Q: What does optB86b-vdW give for the Sc-Ir-Ga compound ScIr$_{2}$Ga in Fm$\bar{3}$m?
A: The volume of the unit cell is 241.0 Å³ and the number of atoms in the cell is 16.

Task: estimate the r²SCAN+rVV10 result for the cesium rubidium copper chloride CsRb$_{2}$CuCl$_{5}$ in Ibam.
Answer: volume of the unit cell (36 atoms) 1094 Å³

Q: What does r2SCAN give for CaGeP$_{2}$ in I$\bar{4}$2d?
A: The volume of the unit cell (Z = 4) is 369.1 Å³.

Q: What does r2SCAN give for the yttrium scandium copper silicide YSc$_{2}$Cu$_{4}$Si$_{4}$ in Immm?
A: The volume of the unit cell (22 atoms) is 340.3 Å³ and the volume per atom is 15.47 Å³.

Q: What does SevenNet-0 (machine-learned potential) give for B20 CoGe in P213?
A: The volume of the unit cell (8 atoms) is 100.6 Å³.

Q: What does SevenNet-l3i5 (machine-learned potential) give for the La-Lu-Cu compound LaLu$_{2}$Cu in P4mm?
A: The volume of the unit cell (Z = 1) is 108.2 Å³ and the volume per atom is 27.04 Å³.

Task: estimate the PBEsol result for PbAg$_{2}$GeS$_{4}$ in Ama2.
Answer: volume of the unit cell 771.8 Å³, number of atoms in the cell 32 and volume per atom 24.12 Å³

Q: What does PBEsol give for ScVB4 in P6/mmm?
A: The volume of the unit cell is 51.82 Å³, the number of atoms in the cell is 6 and the volume per atom is 8.636 Å³.

Q: What does r²SCAN-L give for the Ti-Ta-Re compound TiTa$_{4}$Re$_{5}$ in P4/mmm?
A: The volume of the unit cell (10 atoms) is 161.1 Å³.

Q: What does r2SCAN give for aluminum antimonide in F$\bar{4}$3m?
A: The volume of the unit cell is 235.3 Å³ and the number of formula units Z is 4.

Q: What does rVV10 give for W$_{4}$Te$_{7}$S in Pm?
A: The volume of the unit cell is 312.9 Å³ and the number of formula units Z is 1.

Task: estimate the PBE result for FeB-type YPt in Pnma.
Answer: volume of the unit cell (8 atoms) 177.4 Å³

Q: What does PBEsol give for the lead cadmium tin selenide PbCd$_{2}$SnSe$_{4}$ in C2?
A: The volume of the unit cell (32 atoms) is 793.4 Å³ and the volume per atom is 24.80 Å³.

Q: What does PBEsol give for MgSc$_{2}$Po$_{2}$Te$_{2}$ in R$\bar{3}$m?
A: The volume of the unit cell (hexagonal axes) is 620.1 Å³ and the number of atoms in the cell is 21.

Task: estimate the PBEsol result for TaNb3C2As2 in P3m1.
Answer: volume of the unit cell (8 atoms) 112.1 Å³

Q: What does r2SCAN give for the Sr-Ag-In compound SrAgIn$_{6}$ in P4/mmm?
A: The volume of the unit cell (Z = 1) is 217.5 Å³ and the volume per atom is 27.19 Å³.